DFT results

MgCuGaSe3 (Cm) by HSE => mean distance from the Cu site to its 4 nearest neighbours 2.447 Å